Within r2SCAN+rVV10, LaScTe2 (R-3m) is found to have a cell volume per atom of 29.2 Å3/atom.